[DFT (LDA)] In6Ga12As3Bi2Sb13 (P31m), middle pair (remark: doubtful: it includes the strain energy of another functional's geometry): binding energy Eb of the defect pair (negative for attraction) = -0.043 eV